Within PET-OMAD-S (machine-learned potential), HfTaAg (P4/nmm) is found to have a lowest optical phonon frequency at Γ (imaginary shown as negative) of 70.12 cm-1.
LiSnAs (R-3m) was studied in rev-vdW-DF2, where its lowest optical phonon frequency at Γ (imaginary shown as negative) equals 52.73 cm-1.
Sc2FeRuIn2 (Amm2) (+3.6% uniaxial strain along [100]) was studied in SOGGA, where its lowest optical phonon frequency at Γ (imaginary shown as negative) equals 106.7 cm-1.
Within r2SCAN+D3(BJ), W2Mo2S7Se (P3m1) is found to have a lowest optical phonon frequency at Γ (imaginary shown as negative) of 18.03 cm-1.